First-principles data

DFT (PBEsol) predicts that Be3ZnO4 (Amm2, orthorhombic) has a unit cell volume (Z = 2) of 134.6 Å³. AM05 predicts that NbSiC2 (P63mc, hexagonal) has a unit cell volume (8 atoms) of 97.07 Å³ and a volume per atom of 12.13 Å³. r2SCAN meta-GGA gives magnesite (MgCO3) a unit cell volume (hexagonal axes) of 276.6 Å³ and a number of formula units Z of 6. DFT (PBEsol) predicts that CeIr3 (R-3m, rhombohedral) has a unit cell volume (hexagonal axes) of 628.9 Å³, a number of atoms in the cell of 36 and a volume per atom of 17.47 Å³. mBEEF predicts that TaIrRhNi (Pmmm, orthorhombic) has a unit cell volume of 53.99 Å³, a number of atoms in the cell of 4 and a volume per atom of 13.50 Å³. r2SCAN+rVV10 predicts that YVO3 (Pnma, orthorhombic) has a unit cell volume (Z = 4) of 222.6 Å³. PBEsol+U predicts that Cs2MnCl4Br2 (I4/mmm) has a unit cell volume of 543.6 Å³ and a number of atoms in the cell of 18. vdW-DF-cx gives La2PI2 (P-3m1) a unit cell volume of 171.9 Å³ and a number of formula units Z of 1. PET-OMat-S (machine-learned potential) predicts that Fe2Mo (P63/mmc, hexagonal) has a unit cell volume (12 atoms) of 145.9 Å³. HSE06 hybrid DFT predicts that NbMo3 (Immm, orthorhombic) has a unit cell volume (8 atoms) of 127.1 Å³. r2SCAN meta-GGA gives Zr7WB16 (R-3m, rhombohedral) a unit cell volume (hexagonal axes, Z = 6) of 1459 Å³ and a volume per atom of 10.13 Å³. DFT (PBE) predicts that Li2InAlTe4 (I-4, tetragonal) has a unit cell volume (16 atoms) of 513.4 Å³.